Simulation summary

[DFT-r2SCAN] Pd2InSi (space group Pmmn) (remark: metallic, and in good metals electrons carry most of the heat): K/μ = 3.14, longitudinal sound velocity = 4.47 km/s, transverse speed of sound = 2.11 km/s, Debye sound velocity v_D = 2.38 km/s, Debye temperature (Θ_D) = 273 K, theoretical minimum κ_L = 0.72 W/mK
[r²SCAN+rVV10] C4H8CuN2O6 (space group P21/c): K/μ = 3.31, longitudinal sound velocity = 3.86 km/s, transverse speed of sound = 1.79 km/s, Debye sound velocity v_D = 2.02 km/s, Debye temperature (Θ_D) = 276 K, theoretical minimum κ_L = 0.88 W/mK
[r²SCAN+rVV10] BaCdBi2 (space group I4/mmm) (remark: metallic, and in good metals electrons carry most of the heat): K/μ = 1.54, longitudinal sound velocity = 2.87 km/s, transverse speed of sound = 1.69 km/s, Debye sound velocity v_D = 1.87 km/s, Debye temperature (Θ_D) = 173 K, theoretical minimum κ_L = 0.33 W/mK
[DFT-r2SCAN] Sr4InSn3 (space group Pmm2) (remark: metallic, and in good metals electrons carry most of the heat): K/μ = 1.44, longitudinal sound velocity = 3.73 km/s, transverse speed of sound = 2.24 km/s, Debye sound velocity v_D = 2.47 km/s, Debye temperature (Θ_D) = 225 K, theoretical minimum κ_L = 0.42 W/mK
[DFT-r2SCAN] Cu2CdSiSeS3 (space group Cm): K/μ = 2.61, longitudinal sound velocity = 5.03 km/s, transverse speed of sound = 2.53 km/s, Debye sound velocity v_D = 2.84 km/s, Debye temperature (Θ_D) = 312 K, theoretical minimum κ_L = 0.77 W/mK
[r²SCAN+U] TlMnF4·H2O (space group C2/c): K/μ = 2.51, longitudinal sound velocity = 2.90 km/s, transverse speed of sound = 1.48 km/s, Debye sound velocity v_D = 1.65 km/s, Debye temperature (Θ_D) = 211 K, theoretical minimum κ_L = 0.60 W/mK
[DFT-r2SCAN] Hf2NiGe (space group P21/m) (remark: metallic, and in good metals electrons carry most of the heat): K/μ = 1.95, longitudinal sound velocity = 4.69 km/s, transverse speed of sound = 2.58 km/s, Debye sound velocity v_D = 2.88 km/s, Debye temperature (Θ_D) = 331 K, theoretical minimum κ_L = 0.82 W/mK
[r²SCAN+rVV10] Mg3[BPO4(OH)3]2·6H2O (space group P-1): K/μ = 1.52, longitudinal sound velocity = 6.85 km/s, transverse speed of sound = 4.06 km/s, Debye sound velocity v_D = 4.49 km/s, Debye temperature (Θ_D) = 668 K, theoretical minimum κ_L = 2.1 W/mK
[DFT-r2SCAN] Ba2Pd3ZnGe4 (space group P-4m2) (remark: metallic, and in good metals electrons carry most of the heat): K/μ = 2.49, longitudinal sound velocity = 4.01 km/s, transverse speed of sound = 2.05 km/s, Debye sound velocity v_D = 2.30 km/s, Debye temperature (Θ_D) = 247 K, theoretical minimum κ_L = 0.59 W/mK
[DFT-r2SCAN] Sr5Ga2Ge (space group I4/mcm) (remark: metallic, and in good metals electrons carry most of the heat): K/μ = 1.86, longitudinal sound velocity = 3.50 km/s, transverse speed of sound = 1.96 km/s, Debye sound velocity v_D = 2.18 km/s, Debye temperature (Θ_D) = 200 K, theoretical minimum κ_L = 0.39 W/mK
[DFT-r2SCAN] Cu2CdB2O6 (space group P21/c): K/μ = 2.52, longitudinal sound velocity = 5.35 km/s, transverse speed of sound = 2.72 km/s, Debye sound velocity v_D = 3.05 km/s, Debye temperature (Θ_D) = 408 K, theoretical minimum κ_L = 1.2 W/mK
[DFT-r2SCAN] Mg5Zn6 (space group Cmmm) (remark: metallic, and in good metals electrons carry most of the heat): K/μ = 1.60, longitudinal sound velocity = 4.96 km/s, transverse speed of sound = 2.89 km/s, Debye sound velocity v_D = 3.21 km/s, Debye temperature (Θ_D) = 369 K, theoretical minimum κ_L = 0.89 W/mK
[r²SCAN+rVV10] C17H14O3 (space group Cmc21): K/μ = 2.18, longitudinal sound velocity = 3.66 km/s, transverse speed of sound = 1.95 km/s, Debye sound velocity v_D = 2.18 km/s, Debye temperature (Θ_D) = 314 K, theoretical minimum κ_L = 0.98 W/mK
[r²SCAN+U] BaFe2(PO4)2 (space group P1): K/μ = 1.81, longitudinal sound velocity = 5.39 km/s, transverse speed of sound = 3.04 km/s, Debye sound velocity v_D = 3.38 km/s, Debye temperature (Θ_D) = 434 K, theoretical minimum κ_L = 1.2 W/mK
[DFT-r2SCAN] YZrIn2 (space group P4/mmm) (remark: metallic, and in good metals electrons carry most of the heat): K/μ = 1.98, longitudinal sound velocity = 4.29 km/s, transverse speed of sound = 2.36 km/s, Debye sound velocity v_D = 2.63 km/s, Debye temperature (Θ_D) = 272 K, theoretical minimum κ_L = 0.60 W/mK
[DFT-r2SCAN] Rh4Ir5Pt (space group C2/m) (remark: metallic, and in good metals electrons carry most of the heat): K/μ = 1.73, longitudinal sound velocity = 5.61 km/s, transverse speed of sound = 3.20 km/s, Debye sound velocity v_D = 3.56 km/s, Debye temperature (Θ_D) = 439 K, theoretical minimum κ_L = 1.1 W/mK